Computed values

| crystal | space group | method | result |
|---|---|---|---|
| Ba(IO3)2 (barium iodate) | P-3 | r²SCAN | net moment 0.0 μB per atom |
| Ag3VO4 (silver orthovanadate) | C2/c | r²SCAN | elastic constant (C44) 11.5 GPa; elastic constant (C55) 14.6 GPa; elastic constant (C66) 17.8 GPa; elastic constant (C15) -0.4 GPa; elastic constant (C25) -0.4 GPa; elastic constant (C35) 5.7 GPa |